Crystal & Symmetry & Theory & Remark & Magnetic moment [μB/formula unit] \\
\hline
Heusler ScPt$_2$Sn & - & r²SCAN & - & 0.00 \\
orthorhombic LaIr$_2$B$_2$ & Fddd, No. 70 & r²SCAN & - & 0.00 \\
rhombohedral SrSn$_2$As$_2$ & R$\bar{3}$m, No. 166 & r²SCAN & - & 0.00 \\
monoclinic Dy$_2$Cr$_2$C$_3$ & C2/m, No. 12 & r²SCAN & 4f moments left out & 0.00 \\
USr$_2$Cs$_3$S$_6$ & C2/m & r2SCAN+rVV10 & - & 1.00 \\
orthorhombic Fe$_4$CoCu$_3$B$_4$ & Amm2, No. 38 & GGA-PBEsol & another spin order may be lower & 8.06 \\
rhombohedral NaSbTe$_2$ & R$\bar{3}$m, No. 166 & r2SCAN+rVV10 & - & 0.00 \\
SrCa2N2 & Pbcn & r2SCAN+U & - & 0.00 \\
orthorhombic NiCoMnO$_4$ & Imma, No. 74 & r2SCAN+U & - & 1.00 \\
cubic Pa$_2$UMo & Fm$\bar{3}$m, No. 225 & GGA-PBE & - & 2.8 \\
tetragonal Cu$_4$TiS$_4$ & I$\bar{4}$2m, No. 121 & r2SCAN+rVV10 & - & 0.00 \\
monoclinic Rb$_2$K$_2$Cr$_2$O$_5$ & P2$_1$/c, No. 14 & PBE+U & another spin order may be lower & 6.00 \\